Q: What does r²SCAN+U+rVV10 give for V(SO4)2 (space group C2/m)?
A: The convex hull distance ΔE_hull is 70 meV atom⁻¹ and the crystal density is 2.95 g cm⁻³.